First-principles data

Fe2Co [Fmmm]; DFT (LDA) (remark: another spin order may be lower); net moment per formula unit: 6.89 μB
TlBiO₂ [P2/c, No. 13]; r2SCAN+rVV10; total magnetic moment: 0.00 μB/formula unit
Ce₂Rh₃Si [R3̄m, No. 166]; DFT-r2SCAN; net magnetisation per formula unit: 0.00 μB
Y₂MgCoO₆ [R3̄, No. 148]; r2SCAN+U; net magnetic moment: 0.00 μB/formula unit
HfGeSe₃ [R3̄, No. 148]; r2SCAN+rVV10; magnetic moment: 0.00 μB/formula unit
Sc₂SnO [Pnma, No. 62]; DFT-r2SCAN; magnetic moment: 0.4 μB per formula unit
BaRhBiO₆ [P3̄1c, No. 163]; DFT-HSE06 (remark: another spin order may be lower); total magnetic moment per formula unit: 2.00 μB
Zr₁₅PdSi₁₆ [C2, No. 5]; DFT-r2SCAN; net magnetic moment: 0.00 μB/formula unit